Simulation summary

r2SCAN gives KTlAu4Nb2S8 [Pm] a cell volume of 432.9 Å³ and a number of atoms in the cell of 16.
PET-OMat-S (machine-learned potential) gives Al$_3$Fe$_2$Ce [P6/mmm, no. 191] a volume of the unit cell (6 atoms) of 98.34 Å³ and a volume per atom of 16.39 Å³.
PBEsol gives CaSi$_2$ (calcium disilicide) [I4/mmm, no. 139] a unit cell volume (Z = 2) of 133.7 Å³ and a volume per atom of 22.29 Å³.
r2SCAN+rVV10 predicts that TiGeSi [Fdd2, no. 43] has a unit cell volume of 354.7 Å³ and a number of atoms in the cell of 24.
HSE06 predicts that AuInO2 [R-3m] has a cell volume (hexagonal axes) of 176.9 Å³ and a number of atoms in the cell of 12.
r2SCAN+rVV10 predicts that SnGe2Sb [C2/m] has a cell volume V of 4122 Å³ and a number of formula units Z of 40.
r2SCAN predicts that RbAu (rubidium auride) [P6$_3$/mmc, no. 194] has a volume of the unit cell of 210.8 Å³, a number of formula units Z of 2 and a volume per atom of 52.70 Å³.
HSE06+D3 gives MgBr$_2$ (magnesium dibromide) [R-3m, no. 166] a unit cell volume (hexagonal axes) of 246.8 Å³ and a number of formula units Z of 3.
r2SCAN predicts that ordered Cd$_{0.25}$Zn$_{0.75}$In$_{0.5}$Al$_{0.5}$AsS [P1, no. 1] has a conventional cell volume of 370.2 Å³, a number of atoms in the cell of 16 and a volume per atom of 23.14 Å³.
PET-MAD-S 1.6 (machine-learned potential) gives ScZr3In3 [P63/m] a cell volume of 319.3 Å³ and a number of atoms in the cell of 14.
SevenNet-l3i5 (machine-learned potential) gives LaTaO$_4$ (lanthanum orthotantalate) [Cmc2$_1$, no. 36] a cell volume V of 337.2 Å³ and a number of formula units Z of 4.
HSEsol gives AlZr$_2$Si$_2$ [Immm, no. 71] a cell volume V of 167.7 Å³, a number of formula units Z of 2 and a volume per atom of 16.77 Å³.
HSE06 predicts that In$_2$Ca$_3$As$_4$ [C2/m, no. 12] has a volume of the unit cell of 463.3 Å³ and a number of atoms in the cell of 18.
LDA gives InCuNi$_2$ [P4/mmm, no. 123] a unit cell volume of 49.49 Å³ and a number of formula units Z of 1.
r2SCAN+rVV10 predicts that Ba$_2$Ge$_2$Bi [Cmmm, no. 65] has a unit cell volume of 315.8 Å³ and a number of atoms in the cell of 10.
r2SCAN+U predicts that Cu16FeIn7O32 [C2] has a conventional cell volume (112 atoms) of 1146 Å³.